DFT results

* LuPdN [P4/mmm]: DFT (PBE) cell volume V (Z = 1) 45.51 Å³
* TlInS2-III: r2SCANh cell volume V 192.4 Å³, number of atoms in the cell 8
* Rh2CdZn3 [Cmmm]: hybrid DFT (HSE06) cell volume V (12 atoms) 175.8 Å³, volume per atom 14.65 Å³
* BaFeRhGe9 [C2/c]: DFT (PBE) cell volume V 949.4 Å³, number of formula units Z 4, volume per atom 19.78 Å³